formula, space group, case, theory, remark, result, experimental value
TiVO4, C2/m, -, PBEsol+U, without LO-TO splitting, top optical phonon 860 cm-1, -
AuAl₂S₃I, Cm, -, GGA-PBEsol, -, calculated smallest direct gap 1.287 eV, -
Lu₂Co₂Pb, Cmmm, -, r²SCAN, -, field gradient Vzz (Lu) -6.32 ×10²¹ V/m²; field gradient's asymmetry (Lu) 0.22; quadrupole coupling size (Lu) 533 MHz; highest NQR line (Lu) 114 MHz; field gradient Vzz (Co) -2.33 ×10²¹ V/m²; field gradient's asymmetry (Co) 0.95, -
"Fm-3m PtIn2(111) on Fm-3m TiN(100), fit 2", -, -, r2SCAN+rVV10, -, work of separation 1.04 J/m²; shortest distance across 2.49 Å; contact potential 1.39 eV, -
PbTeO3, P41, "F on O's site, site 4a at 0.12 0.48 0.6, in the growth that favours it most", r2SCAN with HSE06 band edges, -, formation energy with Fermi level at valence band top (charge +1) -1.81 eV; formation energy with Fermi level at valence band top (charge -1) 4.13 eV, -
"amorphous hafnium-silicon-oxygen (16.7 at.% Hf, 16.7 at.% Si and 66.7 at.% O)", -, "Cuᵢ defect, mean over sites, Fermi level at the valence band's top, against fcc Cu", r²SCAN, the same calculation in HSE06 failed its lab check; a learned potential made the glass, formation energy (charge +3) -1.55 eV; formation energy (charge +2) -2.02 eV; formation energy (charge +1) -1.31 eV; formation energy (charge 0) 2.71 eV; formation energy (charge -1) 5.83 eV, -
CaRhTeO₆, P312, -, r²SCAN, -, effective density of valence states at 300 K 5.2e+19 per cm³; distance to the next valence band of its spin 0.36 eV; distance to the valence top of the other spin 0.25 eV, -
SiTe (silicon monotelluride), R3̄m, -, HSE, -, calculated band gap with spin-orbit coupling 0.00 eV, "SiTe (amorphous): optical gap = 1.24 eV (mobility edge to mobility edge transition, pump-probe reflectivity)"
Y₂B₅, C2/c, -, r²SCAN, -, plasma frequency 2.01 eV; rms Fermi velocity 3.24 ×10⁵ m/s; resistivity times mean free path 41.9 ×10⁻¹⁶ Ω m²; lowest plasma frequency 1.88 eV; highest plasma frequency 2.14 eV; resistivity times mean free path along best axis 37.0 ×10⁻¹⁶ Ω m², -
PdScF₆, P1̄, -, r²SCAN, -, largest spin moment within a sphere 0.63 μB, -
Al₈Si₁₅As₉, P4̄m2, -, r²SCAN, -, "mean linear thermal expansion at 300 K in the full quasi-harmonic approximation by r2SCAN 3.9 10⁻⁶/K; share of the positive part of the expansion at 300 K that modes with a negative Grüneisen parameter cancel, by r2SCAN 23 %", -
ZrGeSe₃S, Cmc2₁, -, r2SCAN+rVV10, -, "rms displacement at 298 K (Zr, a) 0.072 Å; rms displacement at 298 K (Zr, b) 0.100 Å; rms displacement at 298 K (Zr, c) 0.091 Å; rms displacement at 298 K (Ge, a) 0.090 Å; rms displacement at 298 K (Ge, b) 0.114 Å; rms displacement at 298 K (Ge, c) 0.095 Å", -